Computed values

compound  symmetry  system  method  result
VNi2Pd4Pt3  P2/m, No. 10  -  a learned potential, harmonic, on a structure that the potential relaxed and DFT didn't  upper-to-lower edge frequency ratio of the lowest phonon band gap (machine-learning potential, 1 if no gap) 1; zero-point energy from a machine-learned potential 29.2 meV atom⁻¹; MLIP vibrational entropy S_vib at 298 K 342 J/(mol K)
NaBaRh  Cmcm, No. 63  -  PET-OMat, harmonic (on a structure that the potential relaxed and DFT didn't)  upper-to-lower edge frequency ratio of the lowest phonon band gap (machine-learning potential, 1 if no gap) 1; zero-point energy from a machine-learned potential 17.3 meV atom⁻¹; MLIP vibrational entropy S_vib at 298 K 144.6 J/(mol K); harmonic heat capacity at 298 K by a learned potential 73.2 J/(mol K)
SrMg2Sn2  I4/mmm, No. 139  element: Sr  a learned potential, harmonic, on a structure that the potential relaxed and DFT didn't  upper-to-lower edge frequency ratio of the lowest phonon band gap (machine-learning potential, 1 if no gap) 1.1; zero-point energy from a machine-learned potential 25.6 meV atom⁻¹; MLIP vibrational entropy S_vib at 298 K 198.0 J/(mol K); MLIP-predicted mean strontium phonon frequency 80 cm⁻¹; MLIP-predicted per-axis RMS thermal displacement of Sr atoms at 298 K 0.125 Å
Sc2Zr5Ir3  P4/mbm, No. 127  element: Sc  a learned potential, harmonic, on a structure that the potential relaxed and DFT didn't  upper-to-lower edge frequency ratio of the lowest phonon band gap (machine-learning potential, 1 if no gap) 1; zero-point energy from a machine-learned potential 26.7 meV atom⁻¹; MLIP vibrational entropy S_vib at 298 K 366 J/(mol K); MLIP-predicted mean scandium phonon frequency 160 cm⁻¹; MLIP-predicted per-axis RMS thermal displacement of Sc atoms at 298 K 0.093 Å
Tl8Co3Cl14  C2, No. 5  -  a learned potential, harmonic, on a structure that the potential relaxed and DFT didn't  upper-to-lower edge frequency ratio of the lowest phonon band gap (machine-learning potential, 1 if no gap) 1.34; zero-point energy from a machine-learned potential 21.2 meV atom⁻¹; MLIP vibrational entropy S_vib at 298 K 1190 J/(mol K)
LaCoO3  P-1, No. 2  -  PET-OMat, harmonic, on a structure that the potential relaxed and DFT didn't  upper-to-lower edge frequency ratio of the lowest phonon band gap (machine-learning potential, 1 if no gap) 1; zero-point energy from a machine-learned potential 50.3 meV atom⁻¹; MLIP vibrational entropy S_vib at 298 K 120.0 J/(mol K)
Sc2ZrAs2Se2  P21/m, No. 11  -  PET-MAD, harmonic, on a structure that the potential relaxed and DFT didn't  upper-to-lower edge frequency ratio of the lowest phonon band gap (machine-learning potential, 1 if no gap) 1; zero-point energy from a machine-learned potential 29.5 meV atom⁻¹; MLIP vibrational entropy S_vib at 298 K 239.4 J/(mol K)
Lu2SnTe4  Pnma, No. 62  -  PET-MAD, harmonic, on a structure that the potential relaxed and DFT didn't  upper-to-lower edge frequency ratio of the lowest phonon band gap (machine-learning potential, 1 if no gap) 1; zero-point energy from a machine-learned potential 16.8 meV atom⁻¹; MLIP vibrational entropy S_vib at 298 K 337.4 J/(mol K)
Ca2MgWO6  R3, No. 146  -  a learned potential, harmonic, on a structure that the potential relaxed and DFT didn't  upper-to-lower edge frequency ratio of the lowest phonon band gap (machine-learning potential, 1 if no gap) 1.08; zero-point energy from a machine-learned potential 66.1 meV atom⁻¹; MLIP vibrational entropy S_vib at 298 K 205 J/(mol K)
Zr2NCl2  P-3m1, No. 164  -  a learned potential, harmonic, on a structure that the potential relaxed and DFT didn't  upper-to-lower edge frequency ratio of the lowest phonon band gap (machine-learning potential, 1 if no gap) 1.29; zero-point energy from a machine-learned potential 49.7 meV atom⁻¹; MLIP vibrational entropy S_vib at 298 K 120.5 J/(mol K)
Ta3Mo3BeSn2  P-62m  element: Sn  a learned potential, harmonic, on a structure that the potential relaxed and DFT didn't  upper-to-lower edge frequency ratio of the lowest phonon band gap (machine-learning potential, 1 if no gap) 2.35; zero-point energy from a machine-learned potential 38.4 meV atom⁻¹; MLIP vibrational entropy S_vib at 298 K 279.9 J/(mol K); MLIP-predicted mean tin phonon frequency 166 cm⁻¹; MLIP-predicted per-axis RMS thermal displacement of Sn atoms at 298 K 0.063 Å
Ba3Hg2Cd6Zn4  I4/mmm, No. 139  -  PET-MAD, harmonic (on a structure that the potential relaxed and DFT didn't)  upper-to-lower edge frequency ratio of the lowest phonon band gap (machine-learning potential, 1 if no gap) 1; zero-point energy from a machine-learned potential 15.5 meV atom⁻¹; MLIP vibrational entropy S_vib at 298 K 754 J/(mol K); harmonic heat capacity at 298 K by a learned potential 369 J/(mol K)
Rb3Mg2PbBi3  Pmmn  -  a learned potential, harmonic, on a structure that the potential relaxed and DFT didn't  upper-to-lower edge frequency ratio of the lowest phonon band gap (machine-learning potential, 1 if no gap) 1.39; zero-point energy from a machine-learned potential 16.5 meV atom⁻¹; MLIP vibrational entropy S_vib at 298 K 458.1 J/(mol K)
NBrO2F4  C2/m, No. 12  -  a learned potential, harmonic, on a structure that the potential relaxed and DFT didn't  upper-to-lower edge frequency ratio of the lowest phonon band gap (machine-learning potential, 1 if no gap) 1.06; zero-point energy from a machine-learned potential 73.1 meV atom⁻¹; MLIP vibrational entropy S_vib at 298 K 219.2 J/(mol K)
ScBe2C2  P-3m1, No. 164  element: C  PET-MAD, harmonic (on a structure that the potential relaxed and DFT didn't)  upper-to-lower edge frequency ratio of the lowest phonon band gap (machine-learning potential, 1 if no gap) 1; zero-point energy from a machine-learned potential 89.0 meV atom⁻¹; MLIP vibrational entropy S_vib at 298 K 53.0 J/(mol K); harmonic heat capacity at 298 K by a learned potential 81.0 J/(mol K); MLIP-predicted mean carbon phonon frequency 529 cm⁻¹; MLIP-predicted per-axis RMS thermal displacement of C atoms at 298 K 0.062 Å
Cd3GaSb3  P21/c  -  PET-MAD, harmonic, on a structure that the potential relaxed and DFT didn't  upper-to-lower edge frequency ratio of the lowest phonon band gap (machine-learning potential, 1 if no gap) 1.04; zero-point energy from a machine-learned potential 19.3 meV atom⁻¹; MLIP vibrational entropy S_vib at 298 K 329.7 J/(mol K)